r²SCAN+rVV10 gives Rb6CaI8 [R-3] a CV at 50 K of 272 J/(mol K), a CV at 100 K of 340 J/(mol K), a CV at 200 K of 364 J/(mol K), a CV at 298 K of 370 J/(mol K), a CV at 600 K of 374 J/(mol K) and a CV at 1000 K of 374 J/(mol K).

PBEsol+DMFT predicts that PtCo3Al4 [Im-3m] has a Sommerfeld parameter γ of 37.040 mJ/(mol K²).